## monoclinic C11H16ClN5O2 in Cc, monoclinic
r2SCAN+rVV10 results
energy separation between the two highest valence bands: 0.00 eV

## tetragonal Ga4GePb4S12 in P-421c, tetragonal
DFT (r2SCAN) results
energy separation between the two highest valence bands: 0.00 eV

## monoclinic Ag2F6InNa in P21/c, monoclinic
DFT (r2SCAN) results
energy separation between the two highest valence bands: 0.00 eV

## orthorhombic GeO5RbSb in Pna21, orthorhombic
DFT (r2SCAN) results
energy separation between the two highest valence bands: 0.00 eV

## C2H2O4 in Pbca
r2SCAN+rVV10 results
energy separation between the two highest valence bands: 0.03 eV

## trigonal Bi2O6SnTl2 in P-3, trigonal
r2SCAN+rVV10 results
energy separation between the two highest valence bands: 0.55 eV

## trigonal CsI6LaSn in P312, trigonal
r2SCAN+rVV10 results
energy separation between the two highest valence bands: 0.75 eV

## rhombohedral BaO6Se2Tl2 in R-3m, rhombohedral
r2SCAN+rVV10 results
energy separation between the two highest valence bands: 0.16 eV

## Cs2KErF6 in I4/m
DFT (r2SCAN) results
energy separation between the two highest valence bands: 0.00 eV

## tetragonal Br4ClCs5 in I4/mmm, tetragonal
r2SCAN+rVV10 results
energy separation between the two highest valence bands: 0.00 eV

## Y(OH)3 in R-3
DFT (r2SCAN) results
energy separation between the two highest valence bands: 0.00 eV

## triclinic C6H12N2O7Te in P-1, triclinic
r2SCAN+rVV10 results
energy separation between the two highest valence bands: 0.05 eV